Simulation summary

Within r2SCAN, Ca2AlNbO6 [P21/c] is found to have a magnetic moment of 0.00 μB per formula unit.
Within r2SCAN, ScNi₂SiC [No. 63] is found to have a net moment per formula unit of 0.33 μB.
Mg₂HgF₆ [No. 60] was studied in r2SCAN, where its net moment per formula unit equals 0.00 μB.
BaMnPdAs₂ [No. 129] was studied in r2SCAN, where its magnetic moment per formula unit equals 0.00 μB.
Within r2SCAN, VSe2 [P42/mnm] (remark: doubtful: it relaxed to a cell whose proportions differ from the given one's by over 8%; another spin order may be lower) is found to have a net magnetic moment per formula unit of 1.05 μB.
Mn₃Ti₃Sb₂O₁₆ [No. 1] was studied in r2SCAN+U, where its total spin moment per formula unit equals 11.00 μB.
Sr₂VO₄(OH) [No. 14] was studied in r2SCAN, where its total spin moment equals 0.00 μB/formula unit.
Within PBE, NbCrCo2Sb2 [I-42d] is found to have a net moment of 3.0 μB/formula unit.
Within r2SCAN, CsV₃O₆ [No. 11] (remark: the magnetic order is undecided) is found to have a total spin moment of 4.0 μB/formula unit.
BeWO4 [P3121] was studied in r2SCAN, where its magnetic moment per formula unit equals 0.00 μB.
Y₅W₂O₁₂ [No. 12] was studied in r2SCAN+rVV10 (remark: the magnetic order is undecided), where its net magnetic moment equals 0.00 μB/formula unit.
Within LDA, V2ZrCo3 [P4/mmm] (remark: another spin order may be lower) is found to have a total spin moment per formula unit of 1.32 μB.
TiCrSi₄C₆ [No. 25] was studied in TPSS (remark: another spin order may be lower), where its magnetic moment per formula unit equals 1.81 μB.
Li₈Ta₈OS₁₅ [No. 156] was studied in r2SCAN, where its magnetic moment per formula unit equals 0.00 μB.
Within r2SCAN, VCoPtPd [No. 119] (remark: doubtful) is found to have a magnetic moment of 0.37 μB/formula unit.
Within r2SCAN, LaPtSi [No. 109] is found to have a magnetic moment of 0.00 μB/formula unit.
HfZr₄VN₆ [No. 6] was studied in AM05 (remark: another spin order may be lower), where its magnetic moment equals 0.71 μB per formula unit.
Y2Sc3Rh2 [C2/c] was studied in r2SCAN, where its magnetic moment per formula unit equals 0.00 μB.
MgMnTe₂ [No. 115] was studied in r2SCAN+rVV10, where its magnetic moment equals 0.00 μB per formula unit.
SrNd2Co2ThO8 [P4/mmm] was studied in HSE06 (remark: 4f moments left out), where its net magnetic moment equals 0.00 μB per formula unit.
LiLu₂NS₂ [No. 164] was studied in r2SCAN, where its total spin moment equals 0.00 μB per formula unit.
Al₄B₉ [No. 166] was studied in r2SCAN, where its total magnetic moment equals 0.00 μB/formula unit.
Ag₇V₈O₂₄ [No. 5] was studied in r2SCAN (remark: the magnetic order is undecided), where its net moment per formula unit equals 0.98 μB.
LiIn₅Se₄S₄ [No. 111] was studied in r2SCAN+rVV10, where its net magnetic moment per formula unit equals 0.00 μB.